DFT results

r²SCAN run on La₄MgRh (F-43m) finished: E above hull = 0.0 meV atom⁻¹, cohesion energy = 4.20 eV per atom, density of states at the Fermi level = 0.87 per eV per atom, γ_bare = 12.30 mJ/(mol K²), ρ_calc = 6.07 g/cc
r²SCAN run on Ni3P2 (C2/m) finished: E above hull = 73 meV atom⁻¹, cohesion energy = 4.59 eV per atom, density of states at the Fermi level = 0.44 per eV per atom, γ_bare = 5.20 mJ/(mol K²), ρ_calc = 6.76 g/cc
r²SCAN run on Co₈Sc₃Zr (R3m) finished: E above hull = 7 meV atom⁻¹, cohesion energy = 4.89 eV per atom, density of states at the Fermi level = 0.96 per eV per atom, γ_bare = 27.1 mJ/(mol K²), ρ_calc = 7.05 g/cc
r²SCAN run on Pd₈Sc (I4/mmm) finished: E above hull = 0.0 meV atom⁻¹, cohesion energy = 4.51 eV per atom, density of states at the Fermi level = 1.11 per eV per atom, γ_bare = 23.58 mJ/(mol K²), ρ_calc = 10.84 g/cc
r²SCAN run on BFe₆Ge₂ (P-62m) finished: E above hull = 22 meV atom⁻¹, cohesion energy = 4.76 eV per atom, density of states at the Fermi level = 0.51 per eV per atom, γ_bare = 10.80 mJ/(mol K²), ρ_calc = 7.97 g/cc
r²SCAN run on Mg3RuGa2 (Immm) finished: E above hull = 37 meV atom⁻¹, cohesion energy = 3.06 eV per atom, density of states at the Fermi level = 0.35 per eV per atom, γ_bare = 4.92 mJ/(mol K²), ρ_calc = 4.90 g/cc
r²SCAN run on Ag₂GaY₈ (C2/m) finished: E above hull = 35 meV atom⁻¹, cohesion energy = 4.01 eV per atom, density of states at the Fermi level = 0.59 per eV per atom, γ_bare = 15.3 mJ/(mol K²), ρ_calc = 5.38 g/cc
r²SCAN run on Au₅BaY₄ (P4/mmm) finished: E above hull = 53 meV atom⁻¹, cohesion energy = 4.43 eV per atom, density of states at the Fermi level = 0.61 per eV per atom, γ_bare = 14.4 mJ/(mol K²), ρ_calc = 10.03 g/cc, energy of formation including the spin-orbit interaction = -0.895 eV per atom